[HSE06 hybrid DFT] GaGd3O6 [Cmc2_1, no. 36]: calculated band gap = 5.26 eV
[r²SCAN+rVV10] Y2SiCl2 [P-3m1, no. 164], at 600 K: lattice thermal conductivity = 3.7 W/(m K), isotopically pure lattice thermal conductivity = 3.7 W/(m K), lattice thermal conductivity in 100 nm grains = 2.9 W/(m K), lattice thermal diffusivity = 2.3 mm²/s, isochoric heat capacity = 1.56 MJ/(m³ K), heat capacity weighted anharmonic linewidth percent of frequency = 2.6
[r²SCAN+rVV10] SnPb3Te4 [P4/mmm, no. 123]: density = 7.73 g/cm³, energy above competing phases = 5 meV/atom, cohesive energy = 3.28 eV/atom
[r²SCAN with HSE06 band edges] Ga27As26N [P1, no. 1], H(i): transition level above valence band (+1/0) = 0.86 eV, transition level below conduction band (+1/0) = 0.20 eV
[HSE06 with spin–orbit coupling] PtLi2H2 [Immm, no. 71]: undoped Seebeck coefficient (300 K) = 5 μV/K, undoped Seebeck coefficient (600 K) = 11 μV/K, undoped Seebeck coefficient (900 K) = 15 μV/K
[AM05] FeMnRb2C6N6 [Fm-3m, no. 225]: density of states within about 0.4 eV of the Fermi level = 0.269 states/eV per atom, spin polarisation near the Fermi level = -88.72 %, largest spin moment on one atom = 0.871 μB
[r²SCAN+rVV10] WKCsSe4 [P2_1/m, no. 11]: energy above hull = 0.0 meV/atom, cohesive energy = 3.98 eV/atom, density = 4.76 g/cm³, formation energy with spin-orbit coupling = -0.990 eV/atom
[r²SCAN+rVV10] AgYSe2 [P3m1, no. 156]: field gradient Vzz (Ag) = -4.73 ×10²¹ V/m², field gradient's asymmetry (Ag) = 0.00, field gradient Vzz (Y) = 2.01 ×10²¹ V/m², field gradient's asymmetry (Y) = 0.00
[LAK] K2TeCl4 [I4/mmm]: volume = 30.3 Å³ per atom
[r²SCAN+U] CoNb3P6O24 [P1, no. 1]: formation energy = -2.57 eV per atom
[PET-OMat-S (machine-learned potential)] Ag2Nb [Immm, no. 71]: lowest optical phonon at the zone centre (negative if imaginary) = 92.76 cm⁻¹
[HSE06 hybrid DFT] Ni7Au [Fm-3m, no. 225] (remark: doubtful): longitudinal speed of sound in a polycrystal = 5.503 km/s, transverse speed of sound in a polycrystal = 3.341 km/s, elastic Debye temperature = 476.2 K
[r2SCAN meta-GGA] PaKO2Se [P4mm, no. 99]: electron effective mass = 15.00 electron masses
[r2SCAN meta-GGA] NiCo2ZrSi5 [P3m1, no. 156]: density = 5.401 g/cm³, mean distance to the nearest neighbour = 2.310 Å, lattice constant a = 3.840 Å, lattice constant c = 9.828 Å, mean distance from the Zr site to its 10 nearest neighbours = 2.736 Å
[r2SCAN meta-GGA] Zn3Fe2 [I4/mmm, no. 139]: absorption of a small sphere in water (400 to 700 nm) = 18 μm²/μm³, absorption of a small sphere in water (700 to 1350 nm) = 5.0 μm²/μm³
[r²SCAN with HSE06 band edges] Ga3AlO6 [R-3], Mg on Al's site, in the growth that favours it most: formation energy with Fermi level at valence band top (charge +1) = 1.99 eV, formation energy with Fermi level at valence band top (charge 0) = 2.22 eV, formation energy with Fermi level at valence band top (charge -1) = 3.35 eV
[r²SCAN+rVV10] Nb3IrS8 [C2/c, no. 15]: elastic constant (C11) = 161 GPa, elastic constant (C12) = 35.1 GPa, elastic constant (C13) = 18.8 GPa, elastic constant (C22) = 158 GPa, elastic constant (C23) = 16.9 GPa, elastic constant (C33) = 41.4 GPa
[r2SCAN meta-GGA] AlZr4As [P4/mcc, no. 124]: volume = 20.3 Å³ per atom
[r²SCAN with spin–orbit coupling] CrCuTl2S4 [Fddd, no. 70]: magnetic anisotropy constant = 0.058 MJ/m³, magnetic anisotropy energy = 0.070 meV per magnetic atom, spin magnetisation = 0.06 T
[r2SCAN meta-GGA] Rh2Sn3S3 [R-3]: mean Bader basin volume (Rh) = 18.4 Å³, mean Bader basin volume (Sn) = 20.7 Å³, mean Bader basin volume (S) = 22.2 Å³
[HSE06 with spin–orbit coupling] CdCON2H4Cl2 [P-1, no. 2], conduction electrons: highest power factor over relaxation time (300 K) = 3.2 ×10¹⁰ W/(m K² s), highest power factor over relaxation time (600 K) = 8.4 ×10¹⁰ W/(m K² s), highest power factor over relaxation time (900 K) = 14 ×10¹⁰ W/(m K² s)
[r2SCAN meta-GGA] Mg3Si9B36C [R3m] (remark: signs depend on the cell's orientation): piezoelectric stress coefficient (e15) = -0.27 C/m², piezoelectric stress coefficient (e22) = -0.06 C/m², piezoelectric stress coefficient (e31) = -0.06 C/m², piezoelectric stress coefficient (e33) = -1.05 C/m²
[r2SCAN meta-GGA] GaPd2Ca2 [C2/c, no. 15], (001) face, top layer a half layer of Ga, then Ca: work function = 3.09 eV
[r²SCAN+rVV10] CeK3P2S8 [P2_1/c, no. 14]: electron density of states mass = 16 m_e, effective density of conduction states at 300 K = 1.6e+21 per cm³, distance to the next conduction band of its spin = 0.00 eV, distance to the conduction bottom of the other spin = 0.58 eV, hole density of states mass = 13 m_e, effective density of valence states at 300 K = 1.2e+21 per cm³
[HSE06 hybrid DFT] UAg2Tl2Se4 [C2/m, no. 12]: calculated band gap = 1.60 eV
[r2SCAN meta-GGA] ZrSc4Y [Amm2, no. 38]: density = 3.86 g/cm³, energy above competing phases = 47 meV/atom, cohesive energy = 4.28 eV/atom, states at Fermi level = 1.10 per eV per atom
[r²SCAN with HSE06 band edges] crystalline Nb3W on amorphous HfO2, interfacial oxygen 7 nm⁻² (remark: a learned potential made the glass; doubtful): hole barrier = 3.756 eV
[r²SCAN+U and HSE06] ScNiTeO6 [P4_2nm, no. 102] (remark: signs depend on the cell's orientation): piezoelectric stress coefficient (e15) = -0.73 C/m², piezoelectric stress coefficient (e31) = -0.51 C/m², piezoelectric stress coefficient (e33) = 0.14 C/m²
[r2SCAN meta-GGA] RuCo2Y2 [C2/c, no. 15]: volume = 18.5 Å³ per atom
[r²SCAN+rVV10] Cs3Ce3ThTe8 [R-3m]: distance to the next valence band of its spin = 0.00 eV, distance to the valence top of the other spin = 0.85 eV
[HISS] Al2AuZr [Cmcm, no. 63], (100) face, 10.2 Å film: density of states within about 0.2 eV of the Fermi level = 0.433 states/eV per atom
[r²SCAN with independent particles and HSE06's gap] SiAs5 [P2/m, no. 10], gap: HSE06, wavelength: 589, thickness: 500: spread of the onset of absorption between polarisations = 1.08 eV, absorption coefficient at 589 nm = 7.29 per μm, limiting solar efficiency of a film 500 nm thick = 22.3 %, electronic permittivity by independent particles = 11.34